| compound | space group | functional | states at the Fermi level [per eV per atom] |
|---|---|---|---|
| Sc2Ir5B2P | P4/mbm | r2SCAN | 0.21 |
| SnMg5La6 | Cmmm | r2SCAN | 1.01 |
| In3SnS6 | P21/m | r2SCAN+rVV10 | 0.088 |
| TiZr2MgC | P4/mmm | r2SCAN | 0.29 |
| Pd2SrAs | Pnma | r2SCAN | 0.45 |
| CrSrC | P4/nmm | r2SCAN+rVV10 | 0.39 |
| Au2PdRhSr8 | P2/m | r2SCAN | 0.62 |
| Ag3Ba2Ge | Pmm2 | r2SCAN | 0.69 |